Within r2SCAN meta-GGA, La2Y3In in Cmmm is found to have an E_hull of 78 meV atom⁻¹, a cohesive energy of 3.95 eV per atom, a Fermi-level density of states of 1.03 per eV per atom, a γ_band of 14.64 mJ/(mol K²) and a mass density of 5.57 g cm⁻³.
Within r2SCAN meta-GGA, BaPd2Ge in Pmmn is found to have an E_hull of 23 meV atom⁻¹, a cohesive energy of 4.24 eV per atom, a Fermi-level density of states of 0.38 per eV per atom, a γ_band of 3.60 mJ/(mol K²) and a mass density of 7.43 g cm⁻³.
Sc2HfFe in Pnma was studied in r2SCAN meta-GGA, where its E_hull equals 162 meV atom⁻¹, its cohesive energy equals 4.71 eV per atom, its Fermi-level density of states equals 0.74 per eV per atom, its γ_band equals 6.96 mJ/(mol K²), its mass density equals 6.66 g cm⁻³ and its spin-orbit-corrected formation energy per atom equals 0.062 eV per atom.
Within r2SCAN meta-GGA, Sc3Co2ZnIn3 in P-6 is found to have an E_hull of 37 meV atom⁻¹, a cohesive energy of 3.73 eV per atom, a Fermi-level density of states of 0.72 per eV per atom, a γ_band of 15.30 mJ/(mol K²) and a mass density of 6.70 g cm⁻³.
Ba8Y4Cu12O27 in C2/m was studied in r2SCAN meta-GGA, where its E_hull equals 9 meV atom⁻¹, its cohesive energy equals 5.14 eV per atom, its Fermi-level density of states equals 0.14 per eV per atom, its γ_band equals 16.8 mJ/(mol K²) and its mass density equals 6.33 g cm⁻³.
Mn2TiTe6 in C2/m was studied in r²SCAN+rVV10, where its E_hull equals 29 meV atom⁻¹, its cohesive energy equals 3.51 eV per atom, its Fermi-level density of states equals 0.43 per eV per atom, its γ_band equals 9.09 mJ/(mol K²), its mass density equals 6.20 g cm⁻³ and its spin-orbit-corrected formation energy per atom equals -0.523 eV per atom.
Within r2SCAN meta-GGA, MoCr2Ni9 in P4/mmm is found to have an E_hull of 41 meV atom⁻¹, a cohesive energy of 4.52 eV per atom, a Fermi-level density of states of 0.86 per eV per atom, a γ_band of 24.2 mJ/(mol K²) and a mass density of 8.94 g cm⁻³.
Within r2SCAN meta-GGA, CaMg8Ag4 in I4/mmm is found to have an E_hull of 11 meV atom⁻¹, a cohesive energy of 2.26 eV per atom, a Fermi-level density of states of 0.42 per eV per atom, a γ_band of 12.9 mJ/(mol K²) and a mass density of 4.05 g cm⁻³.
Ti6MnFe in I4/mmm was studied in r2SCAN meta-GGA, where its E_hull equals 51 meV atom⁻¹, its cohesive energy equals 4.54 eV per atom, its Fermi-level density of states equals 0.73 per eV per atom, its γ_band equals 13.84 mJ/(mol K²) and its mass density equals 5.46 g cm⁻³.
ordered Mg2In0.5Ga0.5 in C2/m was studied in r2SCAN meta-GGA, where its E_hull equals 58 meV atom⁻¹, its cohesive energy equals 2.10 eV per atom, its Fermi-level density of states equals 0.30 per eV per atom, its γ_band equals 2.13 mJ/(mol K²) and its mass density equals 3.68 g cm⁻³.
NbV2Pt9 in P4/mmm was studied in r2SCAN meta-GGA, where its E_hull equals 20 meV atom⁻¹, its cohesive energy equals 6.15 eV per atom, its Fermi-level density of states equals 0.54 per eV per atom, its γ_band equals 15.4 mJ/(mol K²), its mass density equals 17.79 g cm⁻³ and its spin-orbit-corrected formation energy per atom equals -0.552 eV per atom.
Mg2Pd21P6 in Fm-3m was studied in r2SCAN meta-GGA, where its E_hull equals 2 meV atom⁻¹, its cohesive energy equals 4.35 eV per atom, its Fermi-level density of states equals 0.28 per eV per atom, its γ_band equals 19.4 mJ/(mol K²) and its mass density equals 9.48 g cm⁻³.